DFT results

We ran PET-OMat-S+D3(BJ) (machine-learned potential) on ordered Cd<sub>0.75</sub>Zn<sub>0.25</sub>Te in Amm2, #38 and found that its volume of the conventional unit cell (16 atoms) is 528.0 Å³.